DFT results

Task: estimate the PBE result for CoRuAl2 (P4/mmm).
Answer: volume of the unit cell 50.86 Å³ and number of formula units Z 1

Task: estimate the PET-MAD-S 1.6 (machine-learned potential) result for Sr₂PtLi (R3m).
Answer: unit cell volume (hexagonal axes) 394.9 Å³ and number of formula units Z 3

Q: What does PET-MAD-S 1.6 (machine-learned potential) give for CuAl2-type AgIn₂?
A: The unit-cell volume is 270.2 Å³ and the number of atoms in the cell is 12.

Task: estimate the PBE result for Zn₂SnGeN₄ (Pc).
Answer: cell volume V 204.6 Å³ and number of formula units Z 2

Task: estimate the r2SCAN result for TiMo (P4/nmm).
Answer: unit cell volume (Z = 2) 64.50 Å³

Task: estimate the r²SCAN+U result for SnNb7V7SiO32 (P1).
Answer: cell volume V (Z = 1) 512.6 Å³

Task: estimate the PBEsol result for PtNi₃Ge₂Si₂ (Pm).
Answer: cell volume 212.3 Å³, number of formula units Z 2 and volume per atom 13.27 Å³

Q: What does PBEsol give for Zr₂TiCo₆Ge₃ (Immm)?
A: The unit cell volume (Z = 2) is 310.9 Å³.